## MgCdW3N6 (R3)
PBE results
theoretical density: 10.05 g cm⁻³
energy above the convex hull of competing phases: 221 meV per atom
atomisation energy per atom: 5.68 eV/atom
electronic density of states at the Fermi level N(EF): 0.40 per eV per atom

## orthorhombic Ge1 Se2 Sn1 (Pmc21)
r2SCAN+rVV10 results
theoretical density: 5.73 g cm⁻³
energy above the convex hull of competing phases: 21 meV per atom
atomisation energy per atom: 3.57 eV/atom

## LiSbTeO6 (P312)
r2SCAN results
theoretical density: 5.32 g cm⁻³
energy above the convex hull of competing phases: 1 meV per atom
atomisation energy per atom: 4.05 eV/atom

## orthorhombic O1 Ti3 (Cmmm)
r2SCAN results
theoretical density: 4.96 g cm⁻³
energy above the convex hull of competing phases: -22 meV per atom
atomisation energy per atom: 5.75 eV/atom
electronic density of states at the Fermi level N(EF): 0.51 per eV per atom